Formula; Space group; Method; Result
PdPt2Bi2; R-3m; DFT-HSE06; "unit cell volume (hexagonal axes) 317.7 Å³; number of atoms in the cell 15"
ordered Cd₀.₅Zn₀.₅S; #115; rev-vdW-DF2; "unit cell volume (4 atoms) 91.20 Å³; volume per atom 22.80 Å³"
PbSnV₆; #200; DFT (LDA); unit cell volume (Z = 1) 117.1 Å³
strontium dioxide; #71; PET-MAD-S 1.6 (machine-learned potential); "unit cell volume 91.38 Å³; number of atoms in the cell 6; volume per atom 15.23 Å³"
AuLaPb; #194; DFT-r2SCAN; "unit cell volume 166.7 Å³; number of atoms in the cell 6"
YZn11; Pm-3m; DFT-r2SCAN; "unit cell volume 559.4 Å³; number of formula units Z 3; volume per atom 15.54 Å³"
TlBCl4; I41/a; DFT-r2SCAN; "unit cell volume 636.7 Å³; number of atoms in the cell 24"
ordered Ba₀.₅Ca₀.₅ZnBi₂; #74; DFT-PBEsol; unit cell volume (32 atoms) 903.9 Å³
BaCdNi₂; #166; MACE-MPA-0 (machine-learned potential); "unit cell volume (hexagonal axes) 284.0 Å³; number of formula units Z 3"
ordered In₀.₅Ga₀.₅P₀.₅Sb₀.₅; #11; DFT-PBEsol; "unit cell volume 180.5 Å³; number of atoms in the cell 8"
C₆H₆NNaO₃S; #14; r²SCAN+rVV10; "unit cell volume 753.1 Å³; number of atoms in the cell 72"
O₉Ta₂Zn₄; #2; DFT-r2SCAN; "unit cell volume 698.4 Å³; number of atoms in the cell 60"
AlCa₂NbO₆; #225; DFT-PBEsol; "unit cell volume 448.6 Å³; number of atoms in the cell 40"
AlAu₃NiPd₃; #15; PET-OMat-S (machine-learned potential); "unit cell volume (32 atoms) 497.2 Å³; volume per atom 15.54 Å³"
CaCdO₂; #115; PET-OMat-S (machine-learned potential); unit cell volume (Z = 1) 69.96 Å³
L12 LaPd₃; #221; r²SCAN+rVV10; unit cell volume (4 atoms) 72.92 Å³
GdP₂Pd₂; #139; SevenNet-l3i5 (machine-learned potential); "unit cell volume 169.0 Å³; number of formula units Z 2; volume per atom 16.90 Å³"
ZnAlGeN3; P21; DFT-r2SCAN; unit cell volume (Z = 4) 264.5 Å³
AsI₅Sr₄; #12; r²SCAN+rVV10; "unit cell volume 821.4 Å³; number of atoms in the cell 20"
AlAu₂SnY; #129; LAK; "unit cell volume 220.0 Å³; number of formula units Z 2"
Cu₂SSiTe₃Zn; #8; r²SCAN+rVV10; "unit cell volume 381.1 Å³; number of formula units Z 2"
Al₃La₂Pd₄Si; #115; PET-OMat-S (machine-learned potential); "unit cell volume 196.0 Å³; number of atoms in the cell 10"
monazite-type praseodymium vanadate; -; DFT-r2SCAN; "unit cell volume (24 atoms) 326.2 Å³; volume per atom 13.59 Å³"
PdSbSr; #62; r²SCAN+rVV10; "unit cell volume 294.6 Å³; number of atoms in the cell 12"